Crystal	Symmetry	Theory	Result
CaCu5-type Cu5Y	No. 191	r2SCAN	resistivity at room temperature with current parallel to a 12 micro-ohm cm; resistivity ρc at room temperature 5.5 micro-ohm cm
B2Rh5Sc2Si	No. 127	r2SCAN	resistivity at room temperature with current parallel to a 160 micro-ohm cm; resistivity ρc at room temperature 10 micro-ohm cm
Sr3MnN3	P63/m	PBEsol	resistivity at room temperature with current parallel to a 1000 micro-ohm cm; resistivity ρc at room temperature 72 micro-ohm cm
BNbNi	No. 63	r2SCAN	resistivity at room temperature with current parallel to a 20 micro-ohm cm; resistivity ρb at room temperature 66 micro-ohm cm; resistivity ρc at room temperature 24 micro-ohm cm
Bi3MnRh	No. 65	PBEsol	resistivity at room temperature with current parallel to a 72 micro-ohm cm; resistivity ρb at room temperature 100 micro-ohm cm; resistivity ρc at room temperature 130 micro-ohm cm
GaMg	No. 88	r2SCAN	resistivity at room temperature with current parallel to a 20 micro-ohm cm; resistivity ρc at room temperature 34 micro-ohm cm
sudburyite (PdSb)	P63/mmc	PBEsol + SOC	resistivity at room temperature with current parallel to a 15 micro-ohm cm; resistivity ρc at room temperature 17 micro-ohm cm
AgCu7	No. 47	r2SCAN	resistivity at room temperature with current parallel to a 2.1 micro-ohm cm; resistivity ρb at room temperature 1.9 micro-ohm cm; resistivity ρc at room temperature 2.2 micro-ohm cm
BaP2Rh2	No. 139	r2SCAN	resistivity at room temperature with current parallel to a 32 micro-ohm cm; resistivity ρc at room temperature 48 micro-ohm cm
Mo7Nb	No. 123	r2SCAN	resistivity at room temperature with current parallel to a 6.8 micro-ohm cm; resistivity ρc at room temperature 6.8 micro-ohm cm
GeNiY	No. 62	r2SCAN	resistivity at room temperature with current parallel to a 52 micro-ohm cm; resistivity ρb at room temperature 27 micro-ohm cm; resistivity ρc at room temperature 46 micro-ohm cm
Al2PrZn2	No. 139	r2SCAN	resistivity at room temperature with current parallel to a 11 micro-ohm cm; resistivity ρc at room temperature 22 micro-ohm cm